Computed values

Within r²SCAN, Er₂O₂(CN₂) (#164) is found to have a mean net atomic charge of Er from Bader analysis of 2.18 e, a mean net atomic charge of C from Bader analysis of 1.76 e, a mean net atomic charge of O from Bader analysis of -1.40 e and a mean net atomic charge of N from Bader analysis of -1.66 e.

Se$_2$TlY (P6$_3$/mmc) was studied in r²SCAN+rVV10, where its mean net atomic charge of Tl from Bader analysis equals 0.58 e, its mean net atomic charge of Y from Bader analysis equals 1.95 e and its mean net atomic charge of Se from Bader analysis equals -1.27 e.

Within r²SCAN, LaCrAl11 (C2/m) is found to have a mean net atomic charge of La from Bader analysis of 1.29 e, a mean net atomic charge of Cr from Bader analysis of -0.61 e and a mean net atomic charge of Al from Bader analysis of -0.06 e.

Within r²SCAN+rVV10, AuBiLa (C2/m) is found to have a mean net atomic charge of La from Bader analysis of 1.54 e, a mean net atomic charge of Au from Bader analysis of -0.87 e and a mean net atomic charge of Bi from Bader analysis of -0.67 e.

Cs$_4$F$_{12}$Mn$_2$Pd (I4$_1$/amd) was studied in r²SCAN+U, where its mean net atomic charge of Cs from Bader analysis equals 0.93 e, its mean net atomic charge of Mn from Bader analysis equals 2.01 e, its mean net atomic charge of Pd from Bader analysis equals 1.12 e and its mean net atomic charge of F from Bader analysis equals -0.74 e.

Within r²SCAN, F$_6$Rb$_3$Y (I4/mmm) is found to have a mean net atomic charge of Rb from Bader analysis of 0.92 e, a mean net atomic charge of Y from Bader analysis of 2.36 e and a mean net atomic charge of F from Bader analysis of -0.85 e.

Within r²SCAN, Ti(SO4)2 (R3) is found to have a mean net atomic charge of Ti from Bader analysis of 2.45 e, a mean net atomic charge of S from Bader analysis of 4.10 e and a mean net atomic charge of O from Bader analysis of -1.33 e.

Se$_6$SrY$_5$ (C2/m) was studied in r²SCAN+rVV10, where its mean net atomic charge of Sr from Bader analysis equals 1.36 e, its mean net atomic charge of Y from Bader analysis equals 1.70 e and its mean net atomic charge of Se from Bader analysis equals -1.65 e.

Within r²SCAN, AgInIrLa$_2$ (P2$_1$/m) is found to have a mean net atomic charge of La from Bader analysis of 1.39 e, a mean net atomic charge of Ir from Bader analysis of -1.56 e, a mean net atomic charge of Ag from Bader analysis of -1.07 e and a mean net atomic charge of In from Bader analysis of -0.14 e.

Within r²SCAN, Hf$_3$MgP$_4$ (P2/c) is found to have a mean net atomic charge of Mg from Bader analysis of 1.69 e, a mean net atomic charge of Hf from Bader analysis of 1.87 e and a mean net atomic charge of P from Bader analysis of -1.82 e.

Within r²SCAN+rVV10, C$_{11}$H$_9$F$_2$NO$_3$ (P2$_1$) is found to have a mean net atomic charge of C from Bader analysis of 0.46 e, a mean net atomic charge of H from Bader analysis of 0.15 e, a mean net atomic charge of O from Bader analysis of -1.25 e, a mean net atomic charge of N from Bader analysis of -1.31 e and a mean net atomic charge of F from Bader analysis of -0.68 e.

BaCr$_2$O$_8$Pa (P$\bar{1}$) was studied in r²SCAN+U, where its mean net atomic charge of Ba from Bader analysis equals 1.68 e, its mean net atomic charge of Cr from Bader analysis equals 2.06 e, its mean net atomic charge of Pa from Bader analysis equals 3.03 e and its mean net atomic charge of O from Bader analysis equals -1.10 e.